Q: What does Stillinger-Weber (force field) give for ordered ZnSe₀.₂₅S₀.₇₅ (space group P4̄3m)?
A: The ZnSe–ZnS mixing energy (F4̄3m endmembers as reference) is 11.78 meV atom⁻¹.